## Rb$_{5}$Li$_{6}$B$_{11}$O$_{22}$ (C2, No. 5)
MS2 results
conventional cell volume (88 atoms): 1088 Å³

## cubic NO2 (Im-3)
LDA results
unit cell volume (36 atoms): 404.4 Å³

## Rb$_{2}$BeO$_{2}$ (I4/mmm, No. 139)
MACE-MPA-0 (machine-learned potential) results
cell volume V (10 atoms): 220.1 Å³

## C14 Laves phase KAu$_{2}$ (P6$_{3}$/mmc, No. 194)
r2SCAN results
unit cell volume (12 atoms): 273.2 Å³

## Sr$_{2}$TiRuO$_{6}$ (P4/mmm, No. 123)
SevenNet-l3i5 (machine-learned potential) results
unit-cell volume (10 atoms): 123.7 Å³
volume per atom: 12.37 Å³

## Ca$_{2}$PdIn (R3m, No. 160)
r2SCAN+rVV10 results
unit-cell volume (hexagonal axes, 12 atoms): 310.7 Å³

## MnZnF$_{4}$ (P2$_{1}$2$_{1}$2, No. 18)
PBEsol results
unit cell volume: 144.7 Å³
number of formula units Z: 2
volume per atom: 12.06 Å³

## ScTaS$_{6}$ (Pm, No. 6)
rev-vdW-DF2 results
unit cell volume: 155.0 Å³
number of atoms in the cell: 8
volume per atom: 19.37 Å³

## LaLuO3 (C2/m)
HSE06 results
cell volume V (Z = 4): 294.4 Å³

## PbSiGe$_{2}$ (Pmn2$_{1}$, No. 31)
PBE results
volume of the unit cell: 216.1 Å³
number of formula units Z: 2

## Cs$_{6}$K$_{4}$AgAuBi$_{4}$ (C2/m, No. 12)
PET-MAD-S 1.6 (machine-learned potential) results
volume of the conventional unit cell (Z = 2): 1369 Å³

## SbIF$_{8}$ (P$\bar{1}$, No. 2)
r2SCAN+rVV10 results
unit cell volume (20 atoms): 303.0 Å³

## Cs$_{2}$BaPa$_{2}$O$_{7}$ (I4/mmm, No. 139)
r2SCAN results
volume of the conventional unit cell: 471.4 Å³
number of formula units Z: 2
volume per atom: 19.64 Å³

## δ-tungsten mononitride
r2SCAN results
conventional cell volume: 20.50 Å³
number of formula units Z: 1

## CdZn (P$\bar{6}$m2, No. 187)
PET-OMat-S (machine-learned potential) results
unit cell volume: 38.55 Å³
number of atoms in the cell: 2
volume per atom: 19.27 Å³

## Rb2AuTlF6 (Fm-3m)
MACE-MPA-0 (machine-learned potential) results
volume of the unit cell (Z = 4): 805.7 Å³

## AgMoP2Se6 (C2)
r2SCAN+rVV10 results
cell volume (Z = 2): 477.2 Å³
volume per atom: 23.86 Å³

## Ca$_{3}$LaCr$_{2}$Ti$_{2}$O$_{12}$ (P1, No. 1)
r2SCAN+U results
cell volume: 223.8 Å³
number of atoms in the cell: 20

## Ba$_{2}$Ge$_{2}$H (Pmmn, No. 59)
r2SCAN+rVV10 results
unit cell volume (Z = 2): 275.0 Å³

## Al$_{8}$Mo$_{11}$ReN$_{24}$ (Amm2, No. 38)
PBEsol results
unit cell volume: 842.2 Å³
number of atoms in the cell: 88

## Ti2NbSnS8 (P2/m)
HSE06+D3(BJ) results
unit cell volume: 227.0 Å³
number of atoms in the cell: 12

## BaMnCuSb2 (I-4m2)
PBE results
unit cell volume: 260.7 Å³
number of atoms in the cell: 10

## Zn3In2S6 (P3m1)
HSE06 results
unit cell volume: 239.4 Å³
number of atoms in the cell: 11

## CuAg$_{2}$Pd (I4/mmm, No. 139)
optB88-vdW results
unit-cell volume: 128.4 Å³
number of atoms in the cell: 8
volume per atom: 16.05 Å³